trigonal NpScSrO6 (P-31c); r2SCAN shifted to the HSE06 gap + spin-orbit coupling; refractive index perpendicular to the c axis at 589 nm: 2.15; nc(589 nm): 1.96
RbVBr3 (P-3c1); r2SCAN+U+rVV10 shifted to the HSE06 gap; refractive index perpendicular to the c axis at 589 nm: 1.85; nc(589 nm): 1.89
CuZn11Mo12O48 (P1); r2SCAN shifted to the HSE06 gap; refractive index at 589 nm in a direction 49° from the b axis: 1.92; real part of the refractive index at 589 nm with the electric field 12° off the a axis: 1.93; index of refraction at 589 nm for light polarized 24° from the c-axis: 1.94
triclinic C13H18N2O6 (P-1); r2SCAN+rVV10 shifted to the HSE06 gap; index of refraction at 589 nm for light polarized 35° from the c-axis: 1.55; real part of the refractive index at 589 nm with the electric field 21° off the a axis: 1.79; refractive index at 589 nm in a direction 33° from the b axis: 1.91
NaAgMoBr6 (P-31c); r2SCAN+U+rVV10 shifted to the HSE06 gap; refractive index perpendicular to the c axis at 589 nm: 2.06; nc(589 nm): 1.48
K3Tl(SO4)2 (P-3m1); r2SCAN shifted to the HSE06 gap; refractive index perpendicular to the c axis at 589 nm: 1.63; nc(589 nm): 1.65
monoclinic C13H13BrO3 (Cc); r2SCAN+rVV10 shifted to the HSE06 gap; real part of the refractive index at 589 nm with the electric field 14° off the a axis: 1.74; index of refraction at 589 nm for light polarized 26° from the c-axis: 1.76; refractive index n along [010] at λ = 589 nm: 1.81
hexagonal MoRh2Ba3O9 (P63/mmc); r2SCAN shifted to the HSE06 gap; refractive index perpendicular to the c axis at 589 nm: 2.93; nc(589 nm): 3.07
orthorhombic ZnRbIF2 (Cmcm); r2SCAN+rVV10 shifted to the HSE06 gap; refractive index along the a axis at 589 nm: 1.64; refractive index n along [010] at λ = 589 nm: 1.73; nc(589 nm): 1.64
monoclinic Na4KSbO5 (C2/m); r2SCAN shifted to the HSE06 gap; real part of the refractive index at 589 nm with the electric field 5° off the a axis: 1.70; refractive index n along [010] at λ = 589 nm: 1.72; refractive index at 589 nm nearly normal to the ab plane: 1.75
VSe2 (R3m); r2SCAN+rVV10 shifted to the HSE06 gap; refractive index perpendicular to the c axis at 589 nm: 3.96; nc(589 nm): 4.08
orthorhombic VNa3OS3 (Pnma); r2SCAN shifted to the HSE06 gap; refractive index along the a axis at 589 nm: 2.04; refractive index n along [010] at λ = 589 nm: 2.46; nc(589 nm): 2.40